Crystal & Symmetry & Theory & Net moment [μB/formula unit] \\
\hline
LiRh$_4$Ru$_7$ & #156 & DFT-PBEsol & 0.00 \\